Sc17RuMo3O36 (space group P1) by r²SCAN -> theoretical band-gap energy 0.8 eV
AuBi2La2Pt (space group P-3m1, #164) by HSE06 -> theoretical band-gap energy 0.0 eV
Ge12Pb3Si (space group R3m, #160) by HSEsol -> theoretical band-gap energy 0.0 eV
Na2O6SiU (space group P2_1/m, #11) by HSE06 -> theoretical band-gap energy 4.0 eV
PtSSe3Ti (space group P3m1, #156) by PBEsol -> theoretical band-gap energy 0.0 eV
AuCu3-type Sn3Th by r²SCAN -> theoretical band-gap energy 0.0 eV; vs observed: band gap = 0 eV (L1_2, a metal, no gap)
Au2Ba (space group P6/mmm, #191) by r²SCAN -> theoretical band-gap energy 0.0 eV
RhSbSe (space group P2_13, #198) by DD-r2SCANH with spin-orbit coupling -> theoretical band-gap energy 1.0 eV
K2CaP2O6 (space group C2/m) by HSE06 -> theoretical band-gap energy 6.6 eV
Ag3Mg9Y (space group C2/m, #12) by r²SCAN -> theoretical band-gap energy 0.0 eV
Al2As2InN (space group P3m1, #156) by SCAN -> theoretical band-gap energy 0.0 eV
C9H6FNO2 (space group P21/c) by r2SCAN+rVV10 -> theoretical band-gap energy 3.2 eV
CeNa2Se4Y (space group P2/m, #10) by HSE06 -> theoretical band-gap energy 2.7 eV
Bi3SbS3 (space group P21/m) by ωB97X -> theoretical band-gap energy 4.7 eV
Au4PdSr (space group F-43m, #216) by HSE06 -> theoretical band-gap energy 0.0 eV
NaPtVO5 (space group C2/c) by HSE06 -> theoretical band-gap energy 0.3 eV
Ra4LaMn3O12 (space group R-3m) by HSE06 -> theoretical band-gap energy 0.3 eV
γ-titanium aluminide (space group P4/mmm, #123), under uniaxial strain of -1% in the [001] direction by HSE06 -> theoretical band-gap energy 0.0 eV; vs observed: unstrained TiAl (phase not stated): band gap = 0 eV (metallic, no gap)
H4RuY (space group P2_1/c, #14) by r²SCAN -> theoretical band-gap energy 0.0 eV
GeSi4Sn3 (space group Cm, #8) by HSE06 (remark: doubtful) -> theoretical band-gap energy 0.3 eV
AsC2CuMn4 (space group P-6m2, #187) by HSE06 -> theoretical band-gap energy 0.0 eV
Cu4MgSc5 (space group P4/mmm, #123) by r²SCAN -> theoretical band-gap energy 0.0 eV
CSi5 (space group P3m1, #156) by r²SCAN -> theoretical band-gap energy 0.0 eV
ScCoFeGe2 (space group I-4m2), -0.75% biaxial strain in the (001) plane by r²SCAN -> theoretical band-gap energy 0.0 eV
Cs2HgGe (space group Cmcm) by HSE06 -> theoretical band-gap energy 0.6 eV
AsFr2NaO4 (space group P2_1/m, #11) by HSE06 -> theoretical band-gap energy 5.1 eV
TlCoUS3 (space group Cmcm) by HSE06 -> theoretical band-gap energy 1.8 eV
Bi2FNaS3 (space group P2_1/m, #11) by PBEsol+D3 -> theoretical band-gap energy 1.2 eV
Al2PSe (space group P-3m1) by HSE06 -> theoretical band-gap energy 1.7 eV
GaHO14P4Ra2 (space group P-1, #2) by r²SCAN -> theoretical band-gap energy 5.8 eV
Ca2Cl2S (space group R-3m, #166) by HSE06+D3(BJ) -> theoretical band-gap energy 4.9 eV
Tl6SI4 (space group P4/mnc) by HSE06+D3 -> theoretical band-gap energy 1.9 eV; vs observed: band gap = 2.04 eV